ZnFeVO4 (C2/m) / r2SCAN+U / 2p orbital population per O atom (occupied states) 5.2 / occupied O 2p band center relative to the valence band maximum -4.52 eV
La4In2O (I4/mmm) / DFT-PBEsol / lowest zone-centre optic mode frequency (negative when imaginary) 52.83 cm⁻¹
NaCu3Zr2O6 (P63/mcm) / DFT-r2SCAN / calculated density 4.94 g/cc / energy above the convex hull of competing phases 44 meV per atom / cohesive energy of the solid 5.68 eV atom⁻¹
Lu2O3 (Pbcn), (211) slab / DFT-r2SCAN / surface energy σ 1.49 J/m2
Ti2Br5F (Amm2) / HSE06+D3 / calculated density 3.715 g/cc / average nearest-neighbor distance 2.345 Å / a-axis length 5.727 Å / b-axis lattice constant 12.03 Å / lattice parameter c 6.670 Å / mean distance between the fluorine site and the 2 closest atoms 2.023 Å
GaV2S4 (Imm2) / DFT-r2SCAN / nearest-neighbour bond length d(V–S) 2.36 Å / nearest-neighbour bond length d(Ga–S) 2.80 Å
Sr2PdSi2 (C2/m) / DFT-r2SCAN / density of electronic states at εF 0.54 per eV per atom
V3O7 (Pmmn) / r2SCAN+U+rVV10 / linear pressure coefficient of Eg -17.2 meV/GPa / computed band-gap deformation potential dE_g/d ln V 0.85 eV / computed aV (lowest direct gap) 0.79 eV / relative change in magnetic moment per unit volumetric strain, (dM/M)/(dV/V) 0.07 / bulk modulus B 49.2 GPa
YScInN3 (P3m1) / DFT-r2SCAN / formation energy from the elements -1.36 eV atom⁻¹
ordered W0.5Mo0.5TeS (P-6m2) / r2SCAN+rVV10 / stiffness matrix element C11 184 GPa / stiffness matrix element C12 49.5 GPa / stiffness matrix element C13 11.1 GPa / stiffness matrix element C33 48.3 GPa / stiffness matrix element C44 16.3 GPa
BiCuO2 (C2/m) / DFT-r2SCAN / volume per atom 17.2 A^3/atom
Ba3CoNb2O9 (P-3m1) / r2SCAN+U / 5p orbital population per Ba atom (occupied states) 5.9 / occupied Ba 5p band center relative to the valence band maximum -10.84 eV / 3d orbital population per Co atom (occupied states) 7.2 / occupied Co 3d band center relative to the valence band maximum -2.48 eV / 4d orbital population per Nb atom (occupied states) 2.6 / occupied Nb 4d band center relative to the valence band maximum -3.83 eV
Fm-3m TaC (100)/Fm-3m SrSe (100) interface, fit 2 / r2SCAN+rVV10 (remark: this method failed a lab check: work of separation) / work of separation (WoS) 0.671 J/m2
LaPd2Al (R-3m) / optB88-vdW / lowest zone-centre optic mode frequency (negative when imaginary) 96.45 cm⁻¹
YPtGe (Pnma) / DFT-r2SCAN / vib. free energy (50 K) 24 meV per atom / vib. free energy (100 K) 19 meV per atom / vib. free energy (200 K) -4 meV per atom / vib. free energy (298 K) -39 meV per atom / vib. free energy (600 K) -190 meV per atom / vib. free energy (1000 K) -449 meV per atom
Sc2Te3 (R-3), n-type conduction / HSE06+SOC / Seebeck coefficient at 900 K and a carrier concentration of 1e+18 cm⁻³ 165 μV/K / Seebeck coefficient at 900 K and a carrier concentration of 1e+19 cm⁻³ -170 μV/K / Seebeck coefficient at 900 K and a carrier concentration of 1e+20 cm⁻³ -329 μV/K / Seebeck coefficient at 900 K and a carrier concentration of 1e+21 cm⁻³ -137 μV/K
wurtzite ZnSe (P63mc), at 3 GPa / PBE0 / computed lowest direct bandgap 3.186 eV; vs experiment: ZnSe (hexagonal, P63mc) at ambient pressure: band gap = 2.79 eV
Cs2AgAuTiS4 (C222), at 1.5 GPa / PBEsol+DMFT / computed Eg 1.37 eV